Crystal	Space group	Method	Calculated smallest direct gap [eV]	Calculated band gap with SOC [eV]
VO(AsO4)	P4/n	DFT-HSE06	3.89	3.81
C12H10CdN2O8	P2/c, No. 13	DFT-HSE06	3.53	3.53